Simulation summary

With BLYP, we obtain for Na2In3Cl5 (space group C2/m, no. 12) a volume of the conventional unit cell (Z = 2) of 620.2 Å³. With r2SCAN meta-GGA, we obtain for Ga3AlPAs3 (space group Pmm2, no. 25) a volume of the conventional unit cell of 177.2 Å³, a number of atoms in the cell of 8 and a volume per atom of 22.15 Å³. With HSE06+D3, we obtain for BPS4 (space group I222, no. 23) a volume of the conventional unit cell of 251.3 Å³ and a number of atoms in the cell of 12. With r²SCAN+rVV10, we obtain for FeB (space group Cmcm, no. 63) a volume of the conventional unit cell of 64.08 Å³, a number of atoms in the cell of 8 and a volume per atom of 8.010 Å³. With r2SCAN meta-GGA, we obtain for Li2FeBr4 (space group Cmmm, no. 65) a volume of the conventional unit cell (Z = 2) of 324.2 Å³. With GGA-PBEsol, we obtain for Co3GaIn3 (space group R-3m) a volume of the conventional unit cell (hexagonal axes) of 326.4 Å³, a number of formula units Z of 3 and a volume per atom of 15.54 Å³. With r²SCAN+rVV10, we obtain for Pb2Cd4SSe5 (space group P3m1, no. 156) a volume of the conventional unit cell of 369.5 Å³ and a number of atoms in the cell of 12. Calculations on ordered In0.75Al0.25As (space group Pm, no. 6) with PET-OMat-S (machine-learned potential) yield a volume of the conventional unit cell (8 atoms) of 224.0 Å³.